Calculated properties

Task: estimate the a learned potential, harmonic, at constant volume, on a structure that the potential relaxed and DFT didn't result for Na2PtCl6 [P21/c, monoclinic] (element: Na).
Answer: lattice specific heat Cv at 298 K (harmonic phonons, ML potential) 207.9 J/(mol K)

Task: estimate the PET-OMAD-S (machine-learned potential) result for In2GaPSb2 [I-4m2, tetragonal].
Answer: softest optical mode frequency at q = 0 (negative if unstable) 44.88 1/cm, linear CTE α_avg (300 K) 6.051 ×10⁻⁶ K⁻¹, overall Grueneisen parameter (T = 300 K) 0.679, heat capacity at 300 K under constant pressure 142.26 J/(mol K) and entropy at 298.15 K 233.28 J/(mol K)

Q: What does r2SCAN, harmonic give for CsIrS2 [P63/mmc, hexagonal]?
A: The DFT (r2SCAN) vibrational entropy at T = 298 K is 127.6 J/(mol K), the lowest phonon frequency at cell-doubling wave vectors from r2SCAN (negative values denote imaginary modes) is 24 1/cm, the max. phonon frequency at q = 0 (r2SCAN, without NAC) is 343 1/cm, the average phonon frequency ⟨ω⟩ calculated with r2SCAN is 203 1/cm, the zero-point energy (r2SCAN) is 37.8 meV atom⁻¹ and the r²SCAN minimum phonon frequency (negative if imaginary, otherwise set to 0) is 0 1/cm.

Task: estimate the PBEsol, quasi-harmonic to first order, at constant pressure, with the electrons' part, if any result for CaZrN2 [R-3m, rhombohedral].
Answer: Cp at 300 K (PBEsol) 80.8 J/(mol K)

Q: What does PBEsol give for metacinnabar (mercuric sulfide) (HgS)?
A: The overall Grueneisen parameter (T = 300 K) is 0.292, the heat capacity at 300 K under constant pressure is 47.02 J/(mol K) and the entropy at 298.15 K is 87.98 J/(mol K).
Experiment gives it a heat capacity of 48.8 J/(mol K) (sphalerite, 300 K) and a standard entropy of 83.3 J/(mol K) (β (metacinnabar, zincblende), 298 K).

Q: What does a learned potential, quasi-harmonic to first order, at constant pressure, on a structure that the potential relaxed and DFT didn't give for Ba4Hg3 [I-43d, cubic]?
A: The Cp at 300 K (MLIP) is 178.5 J/(mol K).

Task: estimate the PBE result for CsCl-type LiHg.
Answer: linear CTE α_avg (300 K) 41.94 ×10⁻⁶ K⁻¹, overall Grueneisen parameter (T = 300 K) 1.899, heat capacity at 300 K under constant pressure 50.46 J/(mol K) and entropy at 298.15 K 84.02 J/(mol K)

Task: estimate the PET-OMAD-S (machine-learned potential) result for GaAl2PSb2 [Cm, monoclinic].
Answer: softest optical mode frequency at q = 0 (negative if unstable) 59.69 1/cm, linear CTE α_avg (300 K) 4.236 ×10⁻⁶ K⁻¹, overall Grueneisen parameter (T = 300 K) 0.511, heat capacity at 300 K under constant pressure 135.60 J/(mol K) and entropy at 298.15 K 191.04 J/(mol K)

Task: estimate the r2SCAN, harmonic, at constant volume result for CaF2 [Fm-3m].
Answer: r2SCAN harmonic phonon heat capacity at 298 K 65.1 J/(mol K)
In experiments on CaF2 (Fm-3m), the heat capacity is 66.9 J/(mol K) (fluorite, 298 K).

Q: What does PBEsol, harmonic give for NaAlSiS4 [I-4, tetragonal]?
A: The edge ratio ν_high/ν_low of the lowest-frequency vibrational band gap calculated with PBEsol (1 if no gap opens) is 1.03, the zero-point vibrational energy calculated with PBEsol is 48.3 meV atom⁻¹ and the harmonic lattice entropy at 298 K from PBEsol phonons is 194.6 J/(mol K).

Task: estimate the PET-OMAD-S (machine-learned potential) result for ScAl3N4 [Pm-3m, cubic].
Answer: linear CTE α_avg (300 K) 7.389 ×10⁻⁶ K⁻¹, overall Grueneisen parameter (T = 300 K) 1.694, heat capacity at 300 K under constant pressure 143.20 J/(mol K) and entropy at 298.15 K 106.48 J/(mol K)

Q: What does PBEsol give for AlB2-type vanadium diboride (VB2) (pressure: 15 GPa)?
A: The entropy at 298.15 K is 27.771 J/(mol K).
Experiment gives VB2 (P6/mmm) at ambient pressure a standard entropy of 30.12 J/(mol K) (298.15 K).